Simulation summary

ordered LaGe0.5Si0.5 (Cmc21, No. 36)
functional: r2SCAN
La 5d orbital occupancy per atom: 2.2
centroid of the occupied La 5d PDOS (E_F = 0): -1.92 eV
La 4f orbital occupancy per atom: 0.1
centroid of the occupied La 4f PDOS (E_F = 0): -1.53 eV
Ge 4s orbital occupancy per atom: 1.3
centroid of the occupied Ge 4s PDOS (E_F = 0): -8.42 eV

Ca2GeTe2F2 (P-4m2)
functional: PET-MAD-S 1.6 (machine-learned potential)
remark: doubtful: the cell is unstable against strain in DFT
C11: 86.59 GPa
C12: 22.36 GPa
C13: 34.67 GPa
C33: 81.52 GPa
C44: -379.7 GPa

CrPd6Bi (P4/mmm, No. 123)
functional: r2SCAN
product of resistivity and electron mean free path along the least favourable axis: 20.3 ×10⁻¹⁶ Ω m²

SbS2 (C2/m, No. 12)
functional: r2SCAN+rVV10
E_hull: 7 meV/atom
cohesive energy: 3.24 eV per atom
ρ: 4.30 g cm⁻³
spin-orbit-corrected formation energy per atom: -0.250 eV per atom

PtF4 (Fdd2, No. 43), small electron polaron
functional: r2SCAN
trapping energy E_trap: 0.37 eV
E_c − E_t: 0.87 eV
lattice distortion energy: 0.50 eV
hopping barrier: 0.16 eV

Cd2GeO4 (Fddd)
functional: r2SCAN
heat of formation: -1.56 eV per atom

YPdAl2 (Cmcm, No. 63)
functional: r2SCAN
heat of formation: -0.84 eV per atom

MgAl4As4Te (P21, No. 4)
functional: r2SCAN
decomposition energy (negative if stable): 60 meV/atom

dimolybdenum nitride (001) (I41/amd)/TmAu(111) (Pm-3m)
functional: r2SCAN+rVV10
W_sep: 2.93 J/m2
shortest nearest-neighbor distance across the interface: 2.27 Å
contact potential difference Φ(Mo2N) − Φ(TmAu): 0.19 eV

ZrAl2 (P6/mmm, No. 191)
functional: HSE06
cell volume per atom: 17.9 Å³/atom

Li3Ba2NbN4 (C2/c, No. 15)
functional: r2SCAN
dimensionless Fröhlich hole–phonon coupling constant: 3.96
stabilisation energy of the hole polaron: 184 meV
average longitudinal optical (LO) phonon energy: 44 meV

Zr2NbRuN4 (Pmm2, No. 25)
functional: LDA
remark: doubtful: it includes the strain energy of another functional's geometry
heat of formation: -1.53 eV per atom

Ti2Au (I4/mmm, No. 139), point defect H_i^{×}, 27-atom cell, Ti-rich
functional: PBEsol
defect formation enthalpy ΔH_f: -0.57 eV

Ba7PbW16O48 (C2/m, No. 12)
functional: PBEsol
bulk modulus: 104 GPa

Ce(IO3)2F2 (Pna21)
functional: r2SCAN
electron DOS mass m_de: 29 m_0
N_C (300 K): 4e+21 cm⁻³
ΔE to next CB: 0.00 eV
hole effective mass m_p*: 5.1 m_0
m_h* (DOS): 6.4 m_0
effective DOS N_v (T = 300 K): 4.1e+20 cm⁻³

Ti6Ge (Cmcm)
functional: r2SCAN
ρ: 5.15 g cm⁻³
decomposition energy (negative if stable): 43 meV/atom
cohesive energy: 4.81 eV per atom
DOS at the Fermi level: 0.64 per eV per atom

MnIr(112) (P4/mmm)/SrPd2(110) (Fd-3m)
functional: r2SCAN+rVV10
W_sep: 3.48 J/m2
shortest nearest-neighbor distance across the interface: 2.62 Å
contact potential difference Φ(MnIr) − Φ(SrPd2): 0.47 eV

MgAl(HPO4)(PO4)·2H2O (P21, No. 4)
functional: r2SCAN
shear elastic modulus: 32.7 GPa
modulus of elasticity in tension: 78.5 GPa
ν: 0.20
ρ: 2.46 g cm⁻³
B: 42.4 GPa
elastic anisotropy index Aᵁ: 0.24

Ba2ScMoO6 (P42/mnm, No. 136)
functional: r2SCAN+U
average QTAIM atomic volume of Ba: 21.5 Å3
average QTAIM atomic volume of Sc: 8.3 Å3
average QTAIM atomic volume of Mo: 9.2 Å3
average QTAIM atomic volume of O: 12.9 Å3

Ba2BeNpS5 (Cmc21, No. 36)
functional: r2SCAN+rVV10
E(VB) − E(VB−1) in the spin channel of the valence-band maximum: 0.00 eV

Ca2Pd5Sn3 (Cmc21, No. 36)
functional: r2SCAN
DOS at E_F: 0.37 per eV per atom

ScMn4Al8 (I4/mmm), (100) surface, ending in Al over Al and 4 Mn
functional: r2SCAN
workfunction: 4.48 eV

RuP3O9 (P21/c, No. 14)
functional: r2SCAN shifted to the HSE06 gap
refractive index n_b at 589 nm: 1.64
n(589 nm) at 50° from the a axis: 1.64
n(589 nm) at 33° from c: 1.71

TlTaSe3 (Pnma, No. 62)
functional: HSE06+D3
total magnetic moment per atom: 0.00 μB per atom

MoCo2Rh (Amm2, No. 38)
functional: r2SCAN
total magnetic moment per atom: 0.00 μB per atom

Ra2NpO2(PO4)2 (C2/m, No. 12)
functional: r2SCAN+U
shortest P–O bond length: 1.51 Å
shortest Np–O bond length: 1.77 Å
shortest Ra–O bond length: 2.73 Å

Ta3W (Immm, No. 71)
functional: r2SCAN
stiffness coefficient c11: 344 GPa
stiffness coefficient c12: 176 GPa
stiffness coefficient c13: 161 GPa
stiffness coefficient c22: 327 GPa
stiffness coefficient c23: 170 GPa
stiffness coefficient c33: 353 GPa

AuAlSe2 (R3m, No. 160)
functional: vdW-DF-cx
heat of formation: -0.24 eV per atom

ScInS3 (P21/m, No. 11), ultrathin sheet, 1 layer
functional: r2SCAN+rVV10
cleavage energy: 0.28 J/m2

CdAl4Sb4S (R3m), Cd vacancy, in the growth that favours it most
functional: r2SCAN+rVV10 with HSE06 band edges
remark: further charges may be stable
midgap formation energy: 1.46 eV

Bi2Se3 (C2/m, No. 12), point defect F_Se, site 4i at 0.43 0 0.14
functional: r2SCAN+rVV10 with HSE06 band edges
transition level ε(0/1+) measured from the VBM: 0.84 eV
transition level ε(0/1+) measured down from the CBM: 0.00 eV

TiNb2Ge2 (100) surface (P4/mbm, No. 127), 13.5 Å film
functional: PBEsol
near-Fermi-level density of states (DOS, window half-width ≈ 0.2 eV): 0.687 states/eV per atom